- HCoOCl [P6_3mc]: SevenNet-0 (machine-learned potential) conventional cell volume (8 atoms) 109.9 Å³, volume per atom 13.74 Å³
- zinc-blende Ge0.5Si0.5: r2SCAN meta-GGA unit cell volume 170.5 Å³, number of atoms in the cell 8